DFT results

trigonal TiNb₂S₆ [No. 164] was studied in DFT (PBEsol), where its Allen–Dynes logarithmic average frequency equals 19.8 meV, its clean-limit London penetration depth equals 96 nm, its intrinsic coherence length ξ0 equals 14 nm, its superconducting gap variation over the Fermi surface equals 91 % and its twice the first moment of the Eliashberg function α²F(ω) equals 616 meV².